DFT results

- 1T-calcium diiodide, ultrathin sheet, 1-layer slab: rVV10 electron band mass 0.64 m0
- CoPO$_{4}$ (cobalt(III) phosphate) [Pna2$_{1}$]: r²SCAN+U average Co vibrational frequency ω$_{av}$ 246 cm-1, average P vibrational frequency ω$_{av}$ 615 cm-1, average O vibrational frequency ω$_{av}$ 499 cm-1
- BaSn$_{2}$O$_{3}$ [Pca2$_{1}$]: r²SCAN+rVV10 average Bader volume per Ba atom 25.1 Å3, average Bader volume per Sn atom 23.0 Å3, average Bader volume per O atom 15.5 Å3
- NaP4N7 [C2/c]: r²SCAN+rVV10 shear modulus 85 GPa, Young's modulus 206 GPa